Calculated properties

Q: What does r2SCAN give for YCo2Al [Pmma]?
A: The average volume per atom is 16.8 Å^3/atom.

Q: What does HISS+SOC give for Ta8AlGaGe2 [P422] (-2.4% biaxial strain in the (001) plane)?
A: The average volume per atom is 16.2 Å^3/atom.